Calculated properties

When Sn₆Co₄Zr (space group I4̄2m) is calculated with r²SCAN, the magnitude of C_Q(Co) is 20.5 MHz and the highest pure quadrupole resonance frequency of cobalt is 4.39 MHz.
We ran r²SCAN on Na2BO2(OH) (space group Pnma) and found that its magnitude of C_Q(B) is 2.55 MHz and its highest pure quadrupole resonance frequency of boron is 1.33 MHz.